DFT results

AsLa<sub>2</sub>Pt<sub>8</sub> (space group Amm2, orthorhombic) | r2SCAN | CIE L*: 80 | colour parameter a*: 2 | CIELAB b* (+ yellow, − blue): 4 | metric chroma C*<sub>ab</sub>: 5
ordered Ta<sub>0.5</sub>Nb<sub>0.5</sub>Al (space group P4/mmm, tetragonal) | r2SCAN | CIE L*: 80 | colour parameter a*: -1 | CIELAB b* (+ yellow, − blue): 10 | metric chroma C*<sub>ab</sub>: 10
AsAu<sub>5</sub>Mg<sub>6</sub> (space group Immm, orthorhombic) | r2SCAN | CIE L*: 91 | colour parameter a*: 0.00 | CIELAB b* (+ yellow, − blue): 2 | metric chroma C*<sub>ab</sub>: 2
GaNi<sub>6</sub>Si (space group P4/mmm, tetragonal) | r2SCAN | CIE L*: 86 | colour parameter a*: -2 | CIELAB b* (+ yellow, − blue): 4 | metric chroma C*<sub>ab</sub>: 4
Sr2NiAuAs2 (space group P-6m2) | r2SCAN | CIE L*: 67 | colour parameter a*: -5 | CIELAB b* (+ yellow, − blue): 3 | metric chroma C*<sub>ab</sub>: 6
hexagonal Laves phase Ir<sub>2</sub>Mg | r2SCAN | CIE L*: 84 | colour parameter a*: -3 | CIELAB b* (+ yellow, − blue): 0.00 | metric chroma C*<sub>ab</sub>: 3
SrZn<sub>3</sub> (space group Pnma, orthorhombic) | r2SCAN | CIE L*: 85 | colour parameter a*: -1 | CIELAB b* (+ yellow, − blue): 5 | metric chroma C*<sub>ab</sub>: 5
GeMg<sub>2</sub>Pt<sub>9</sub> (space group P4/mmm, tetragonal) | r2SCAN | CIE L*: 84 | colour parameter a*: -3 | CIELAB b* (+ yellow, − blue): 2 | metric chroma C*<sub>ab</sub>: 4
Mg<sub>3</sub>Pd<sub>2</sub> (space group R-3, rhombohedral) | r2SCAN | CIE L*: 88 | colour parameter a*: -1 | CIELAB b* (+ yellow, − blue): 9 | metric chroma C*<sub>ab</sub>: 9
Ge<sub>4</sub>Ta<sub>3</sub>Ti<sub>3</sub> (space group Amm2, orthorhombic) | r2SCAN | CIE L*: 76 | colour parameter a*: 1 | CIELAB b* (+ yellow, − blue): 3 | metric chroma C*<sub>ab</sub>: 3
Ca3Pd2Au9 (space group Immm) | r2SCAN | CIE L*: 76 | colour parameter a*: 1 | CIELAB b* (+ yellow, − blue): -1 | metric chroma C*<sub>ab</sub>: 1
SrZnIn2 (space group Cmcm) | r2SCAN | CIE L*: 83 | colour parameter a*: 0.00 | CIELAB b* (+ yellow, − blue): -2 | metric chroma C*<sub>ab</sub>: 2
Ag<sub>2</sub>Mg<sub>4</sub>Y (space group Cmmm, orthorhombic) | r2SCAN | CIE L*: 86 | colour parameter a*: 1 | CIELAB b* (+ yellow, − blue): -1 | metric chroma C*<sub>ab</sub>: 1
Au<sub>2</sub>Sr<sub>3</sub>Zn<sub>3</sub> (space group Cmcm, orthorhombic) | r2SCAN | CIE L*: 84 | colour parameter a*: 2 | CIELAB b* (+ yellow, − blue): 8 | metric chroma C*<sub>ab</sub>: 8
Cu<sub>2</sub>HfSn (space group P6<sub>3</sub>/mmc, hexagonal) | r2SCAN | CIE L*: 78 | colour parameter a*: 0.00 | CIELAB b* (+ yellow, − blue): -3 | metric chroma C*<sub>ab</sub>: 3
Y3In3HfTe8 (space group R-3m) | r²SCAN+rVV10 | CIE L*: 69 | colour parameter a*: -3 | CIELAB b* (+ yellow, − blue): -2 | metric chroma C*<sub>ab</sub>: 3